Within r2SCAN+rVV10 shifted to the HSE06 gap, AlGeTe3 (P-31m) is found to have a refractive index for 589 nm light polarised normal to the c axis of 4.59 and a n (E ∥ c, λ = 589 nm) of 3.42.

Within r2SCAN with hybrid band edges, the 4H-SiC–a-Al0.9La0.1O1.5 interface (remark: a learned potential made the glass) is found to have a VBO (barrier for holes from 4H-SiC into Al0.9La0.1O1.5) of 2.659 eV.

Within DFT-r2SCAN, Rh2Mg3Ba (P6/mmm) is found to have a mean ε2 over 800–2500 nm (interband only, no Drude term) of 31.

Within r2SCAN+rVV10, Ba2P7I (P2_1/m) is found to have a Ba a-axis RMS displacement at 298 K of 0.116 Å, an rms displacement of Ba along the b axis at 298 K of 0.121 Å, a u_rms,∥c(Ba, 298 K) of 0.114 Å, a P a-axis RMS displacement at 298 K of 0.113 Å, an rms displacement of P along the b axis at 298 K of 0.122 Å and a u_rms,∥c(P, 298 K) of 0.112 Å.

Within r2SCAN+U, Mo2InCaO8 (I-4) is found to have a volumetric mass density of 5.41 g/cc.

Within r2SCAN+rVV10, Sr6N2Te3 (I4/mmm) is found to have a number of 2p electrons per nitrogen atom in filled states of 4.9, an occupied N 2p band centre relative to the VBM of -0.69 eV, a number of 5s electrons per tellurium atom in filled states of 1.8, an occupied Te 5s band centre relative to the VBM of -11.12 eV, a number of 5p electrons per tellurium atom in filled states of 5.3 and an occupied Te 5p band centre relative to the VBM of -2.76 eV.

Within GLLB-SC, PbSnTl2Br6 (R3) is found to have an electron effective mass m* of 0.70 m0.

InNa3I5Cl (P1) was studied in DFT-PBEsol, where its electron effective mass m* equals 0.48 m0.

B-Nb2O5 (C2/c) was studied in DFT-HSE06, where its calculated bandgap equals 4.11 eV. When Nb2O5 (phase not stated) is measured, the band gap is 3.48 eV.

Within PET-OMat-S (machine-learned potential), Ni6Ru3WMo2 (C2/m) is found to have a lowest zone-centre optic mode frequency (negative when imaginary) of 79.94 1/cm.

Within DFT-r2SCAN, Ba2SiSb6 (P2_1/m) is found to have a net spin moment of 0.00 μB/atom.

Within DFT-r2SCAN, Al2Zn5S8 (I-4m2) is found to have a centroid of the Zn-projected phonon DOS of 148 1/cm, a centroid of the Al-projected phonon DOS of 327 1/cm and a centroid of the S-projected phonon DOS of 271 1/cm.

Within DFT-r2SCAN, Ca2RhF8 (C2/m) is found to have a mean Rh spin magnetic moment including the spin polarization it induces of 1 μB.

Within DFT-r2SCAN, AcAg2NaF8 (I422) is found to have a number of 4d electrons per silver atom in filled states of 9.3, an occupied Ag 4d band centre relative to the VBM of -2.37 eV, a number of 6d electrons per actinium atom in filled states of 0.8, an occupied Ac 6d band centre relative to the VBM of -3.52 eV, a number of 5f electrons per actinium atom in filled states of 0.4 and an occupied Ac 5f band centre relative to the VBM of -3.05 eV.

Within SCAN, AlCsTe2 (C2/c) is found to have an electron effective mass m* of 0.70 m0.

Within HSE06 + SOC, p-type carriers in MgCa2As2 (Cmc2_1) is found to have a Seebeck coefficient at 300 K and a carrier concentration of 1e+18 cm⁻³ of 464 μV K⁻¹, a Seebeck coefficient at 300 K and a carrier concentration of 1e+19 cm⁻³ of 273 μV K⁻¹, a Seebeck coefficient at 300 K and a carrier concentration of 1e+20 cm⁻³ of 124 μV K⁻¹ and a Seebeck coefficient at 300 K and a carrier concentration of 1e+21 cm⁻³ of 43 μV K⁻¹.

KDyC2O6 (C2/c) was studied in DFT-r2SCAN (remark: 4f levels left out), where its energy above the convex hull equals 0.0 meV/atom and its volumetric mass density equals 4.12 g/cc.

A dilute Ba solute in Pt3Si (Pnma) was studied in DFT-r2SCAN (remark: it replaces Si; with a chemical potential of -2.41 eV for the replaced atom), where its dissolution energy from the elemental solute equals 1.66 eV.

Within DFT (LDA), WLaO4 (Cmmm) is found to have a calculated bandgap of 0.00 eV.

YPSe2S2 (P-1) was studied in r2SCAN+rVV10, where its electric field gradient Vzz at Y equals -3.72 ×10²¹ V/m², its (Vxx − Vyy)/Vzz at the Y site equals 0.78, its electric field gradient Vzz at P equals -1.79 ×10²¹ V/m² and its (Vxx − Vyy)/Vzz at the P site equals 0.35.

Within DFT-r2SCAN, Zn6AgPd (P-6m2) is found to have a reflectance trough wavelength of 550 nm and a reflectivity at the dip wavelength of 41 %.

Within DFT-r2SCAN, Al2Pd2Rh (Cmmm) is found to have an electric field gradient Vzz at Rh of 1.99 ×10²¹ V/m², a (Vxx − Vyy)/Vzz at the Rh site of 0.41, an electric field gradient Vzz at Pd of 2.10 ×10²¹ V/m², a (Vxx − Vyy)/Vzz at the Pd site of 0.72, a magnitude of e²qQ/h at the Pd site of 33.5 MHz and a Pd NQR frequency ν_NQR (highest line) of 9.26 MHz.

Within DFT-r2SCAN, RuSbO4 (I41md) (at 600 K) is found to have a cubic-to-harmonic force ratio in percent at classical thermal displacements of 18, a four-phonon share of heat-carrying phonon scattering in per cent of 6 and a Wigner coherence term as a percentage of total κL of 4.

ordered Mg0.25Cd0.75Te (Pmm2) (+2.4% shear strain between [001] and [010]) was studied in DFT-r2SCAN, where its E(ε) − E(0) equals 1.223 meV/atom and its shearing stress equals 0.468 GPa.